First-principles data

- amorphous Al54Hf25Si21 oxide: r²SCAN with HSE06's shift (remark: a learned potential made the glass) calculated E_Tauc 5.981 eV, index of refraction at 633 nm 1.759
- amorphous Si42Al40Zr18 oxide: r²SCAN with HSE06's shift (remark: a learned potential made the glass) calculated E_Tauc 5.753 eV, index of refraction at 633 nm 1.647
- a-Al0.5Si0.5OxNy (N/(N+O) = 0.19): r²SCAN with HSE06's shift (remark: a learned potential made the glass) calculated E_Tauc 5.606 eV, index of refraction at 633 nm 1.684
- amorphous Zr61Ta39 oxide: r²SCAN with HSE06's shift (remark: a learned potential made the glass) calculated E_Tauc 4.807 eV, index of refraction at 633 nm 2.180
- amorphous As18Ge14Ga6Se62: r²SCAN with HSE06's shift (remark: a learned potential made the glass; this method failed a lab check: Tauc gap, between like materials) calculated E_Tauc 1.650 eV
- a-As32S63Se5: r²SCAN with HSE06's shift (remark: a learned potential made the glass; this method failed a lab check: Tauc gap, between like materials) calculated E_Tauc 1.998 eV
- a-Hf0.76Sr0.24OxNy (N/(N+O) = 0.16): r²SCAN with HSE06's shift (remark: a learned potential made the glass) calculated E_Tauc 4.064 eV, index of refraction at 633 nm 2.115
- a-Ta0.55Si0.29Hf0.1Zr0.06O2.275: r²SCAN with HSE06's shift (remark: a learned potential made the glass) calculated E_Tauc 4.93 eV, index of refraction at 633 nm 1.902
- amorphous Si47B28Al25 oxynitride with 47% N: r²SCAN with HSE06's shift (remark: a learned potential made the glass) calculated E_Tauc 5.036 eV, index of refraction at 633 nm 1.750
- a-Ge8S66Sb26: r²SCAN with HSE06's shift (remark: a learned potential made the glass; this method failed a lab check: Tauc gap, between like materials) calculated E_Tauc 2.034 eV
- a-Ta0.76Zr0.24O2.38: r²SCAN with HSE06's shift (remark: a learned potential made the glass) calculated E_Tauc 4.676 eV, index of refraction at 633 nm 2.123
- amorphous ZrO$_{2}$-La$_{2}$O$_{3}$-Al$_{2}$O$_{3}$ (molar ratio 72.6:20.4:7): r²SCAN with HSE06's shift (remark: a learned potential made the glass) calculated E_Tauc 5.20 eV, index of refraction at 633 nm 2.104